First-principles data

At the r²SCAN level, orthorhombic Ti₆VZn₅ in Cmmm shows a volume of 15.4 Å³ per atom. According to r²SCAN, monoclinic NaCaGd₂Y₃O₅Br₂Cl₄ in Cm has a density of 4.28 g/cm³, an energy above competing phases of 54 meV/atom and a cohesive energy of 5.53 eV/atom. At the r2SCAN+rVV10 level, a random solid solution of (VₓRu₁₋ₓ)₂O₅ (x = 0.875) in Pmmn shows an energy of formation of -2.28 eV per atom. According to r2SCAN+SOC, cubic HfZrMnCo in F-43m has a magnetic anisotropy constant of 0.91 MJ/m³ and a magnetic anisotropy energy of 0.18 meV per magnetic atom. At the HSE level, cubic Ti₆PdPt in Pm-3 (+1.5% biaxial strain in the (110) plane) shows a lowest optical phonon at the zone centre (negative if imaginary) of 122.2 cm⁻¹. According to HSE, rhombohedral ZnInAsTe in R3m has a calculated least direct gap of 1.02 eV, a calculated band gap with spin-orbit coupling of 0.81 eV and a calculated least direct gap with spin-orbit coupling of 0.81 eV. At the B3PW91 level, CsRb3TeSe in I212121 shows a volume of 50.5 Å³ per atom. At the PET-OMAD-S (machine-learned potential) level, monoclinic Ti₃NbAl₄ in Pm shows a transverse speed of sound in a polycrystal of 3.917 km/s and an elastic Debye temperature of 514.0 K. According to the RPA on formation and cohesion (on r2SCAN's orbitals), tetragonal phosphonium bromide in P4/nmm has a cohesive energy by the RPA of 2.51 eV per atom and a formation energy by the RPA of -0.21 eV per atom. When it is measured, the formation enthalpy is -127.6 kJ/mol (298 K). According to r²SCAN, monoclinic RbCu₄F₈ in C2/m has a net moment of 0.23 μB per atom. According to r²SCAN, orthorhombic Co₃BeSi₄ in Immm has a density of 5.37 g/cm³, an energy above competing phases of 66 meV/atom, a cohesive energy of 4.93 eV/atom and a states at Fermi level of 0.44 per eV per atom. According to r²SCAN, tetragonal Nb₅W₄ in I4/mmm has an electrons per atom (filled shells, Nb 4d) of 4.2, a band centre from the Fermi level (filled shells, Nb 4d) of -1.98 eV, an electrons per atom (filled shells, W 5d) of 4.9 and a band centre from the Fermi level (filled shells, W 5d) of -2.13 eV. At the DFT-LDA level, a neutral native strontium interstitial (Srᵢ) in tetragonal SrGa₆ in P4/mmm (28-atom cell, Sr-rich) (remark: doubtful: it includes the strain energy of another functional's geometry) shows a defect formation energy of 2.11 eV. At the r2SCAN+SOC level, holes in CdSiAsP in Cc shows a Seebeck coefficient at 600 K (doping 1e+18 per cm³) of 563 μV/K, a Seebeck coefficient at 600 K (doping 1e+19 per cm³) of 372 μV/K, a Seebeck coefficient at 600 K (doping 1e+20 per cm³) of 222 μV/K and a Seebeck coefficient at 600 K (doping 1e+21 per cm³) of 118 μV/K. According to HISS, ZnGaAlS3O in P1 has a volume of 18.6 Å³ per atom. According to r²SCAN, orthorhombic ZrSnSb in Fddd has a colour CIELAB (L*) of 78, a colour CIELAB (a*) of 0.00, a colour CIELAB (b*) of 0.00 and a colour CIELAB (C*) of 0.00.